Simulation summary

Crystal; Symmetry; System; Theory; Remark; Result; observed
orthorhombic BaAgScSe3; Cmcm, orthorhombic; T = 300 K; r2SCAN+rVV10; -; "a-axis phonon thermal conductivity κph 1.9 W/(m K); LTC along the b-axis 1.1 W/(m K); lattice thermal conductivity along [001] 1.3 W/(m K)"; -
monoclinic Cs4As2O5; Cm, monoclinic; -; r2SCAN+rVV10; -; computed smallest direct band-gap energy Eg,dir 3.11 eV; -
monoclinic Ba2Ir2Si2B; C2/m, monoclinic; -; r2SCAN; -; "EFG tensor eigenvalue Vzz for Ba 6.32 ×10²¹ V/m²; barium electric field gradient (EFG) asymmetry parameter 0.86; magnitude of the Ba quadrupole coupling constant 36.1 MHz; highest-frequency Ba NQR line 20.1 MHz; EFG tensor eigenvalue Vzz for Si 3.64 ×10²¹ V/m²; silicon electric field gradient (EFG) asymmetry parameter 0.40"; -
amorphous Al0.8Sc0.2O0.91N0.39 on GaN; -; -; dielectric-dependent PBE0; a learned potential made the glass; computed Eg,ins 5.23 eV; -
(1 0 0)-oriented cubic CaY7Bi2Se6 surface; Fm-3m, cubic; -; r2SCAN+rVV10; -; surface energy 0.61 J/m²; -
monoclinic In3AsP2; Cc, monoclinic; hole self-trapping; r2SCAN+rVV10; no self-trapped carrier was found; energy gain upon self-trapping 0.00 eV; -
tetragonal Rb2HgSiTe4; I-42m, tetragonal; -; r2SCAN+rVV10; -; "band-gap shift per unit pressure -95.0 meV/GPa; computed band-gap deformation potential dE_g/d ln V 1.95 eV; computed direct band gap deformation potential ∂Eg,dir/∂ln V 1.94 eV; bulk modulus −V(∂P/∂V) 20.5 GPa"; -
brucite Mg(OH)2; -; -; PBE0, Reuss's bound, as under hydrostatic pressure; -; bulk elastic modulus 34 GPa; bulk modulus 41.5 GPa (brucite, 298 K)
monoclinic InTiWN2; C2/m, monoclinic; -; r2SCAN; -; "calculated density 9.37 g/cm^3; atomisation energy per atom 5.85 eV per atom; density of states at the Fermi level 0.31 per eV per atom"; -
SrCaLaBiO6; Pc; at 300 K; r2SCAN; -; "a-axis phonon thermal conductivity κph 2.5 W/(m K); LTC along the b-axis 2.4 W/(m K); lattice thermal conductivity along [001] 2.4 W/(m K)"; -
trigonal CaOsRuO6; P312, trigonal; -; PBEsol+SOC; -; largest single-site spin moment (m_max) 0.000 μB; -
monoclinic ordered In0.75Al0.25Sb; Pc, monoclinic; -; r2SCAN; -; E_form -0.24 eV per atom; -
(0 0 1)-oriented tetragonal Sc2PdCu surface; P4/mmm, tetragonal; outermost layer Sc, subsurface Pd; r2SCAN; -; workfunction 3.44 eV; -
tetragonal NaLaTc2O8; I-4, tetragonal; -; r2SCAN; -; E_form -2.13 eV per atom; -
LaAlGeO5; C2/c; -; r2SCAN; -; "number of electrons in occupied 5d states per La atom 1.1; occupied La 5d band center relative to the valence band maximum -2.94 eV; number of electrons in occupied 4f states per La atom 0.2; occupied La 4f band center relative to the valence band maximum -1.92 eV; number of electrons in occupied 3p states per Al atom 0.7; occupied Al 3p band center relative to the valence band maximum -3.79 eV"; -
tetragonal YLuTaAsO8; I-4m2, tetragonal; -; LDA+U; -; average volume per atom 13.2 A^3/atom; -
rhombohedral Ba3GeO5; R3m, rhombohedral; -; r2SCAN; -; largest electronic linear electro-optic coefficient r^el 1.88 pm/V; -
monoclinic YMg9Cu3; C2/m, monoclinic; -; r2SCAN; -; "EFG tensor eigenvalue Vzz for Y -0.88 ×10²¹ V/m²; yttrium electric field gradient (EFG) asymmetry parameter 0.28"; -
4H-SiC; P63mc; Cr on Si's site, site 2b at 1/3 2/3 0.25, in the growth that favours it most; r2SCAN with HSE06 band edges; -; "formation energy (charge +2, Fermi level at VBM) 1.24 eV; formation energy (charge +1, Fermi level at VBM) 1.33 eV; formation energy (charge 0, Fermi level at VBM) 1.84 eV; formation energy (charge -1, Fermi level at VBM) 4.52 eV; formation energy (charge -2, Fermi level at VBM) 7.78 eV; formation energy (charge -3, Fermi level at VBM) 11.69 eV"; -
Ge-III; -; -; r2SCAN; -; bulk elastic modulus 63 GPa; bulk modulus 76 GPa (Ge-III, st12, pressure derivative fixed at 5, compression)
orthorhombic YAu7Zn5; Imm2, orthorhombic; -; r2SCAN; -; "Fermi-level DOS projected onto Y 4d orbitals (per eV per Y atom) 0.82; Fermi-level DOS projected onto Au 5d orbitals (per eV per Au atom) 0.068; Fermi-level DOS projected onto Zn 3d orbitals (per eV per Zn atom) 0.007"; -
tetragonal SrSnF4; P4/nmm, tetragonal; -; r2SCAN+rVV10; -; "energy above the hull (EAH) 15 meV/atom; atomisation energy per atom 4.85 eV per atom; calculated density 5.10 g/cm^3; formation energy E_f calculated with spin–orbit coupling (SOC) -3.353 eV per atom"; -
tetragonal Na2SnMoN4; I-4, tetragonal; -; PBEsol; without LO-TO splitting; highest-frequency Γ mode without LO–TO splitting 906 cm-1; -
(1 0 0)-oriented monoclinic Ru2Si surface; C2/m, monoclinic; outermost layer Ru, subsurface Si; r2SCAN; -; workfunction 4.09 eV; -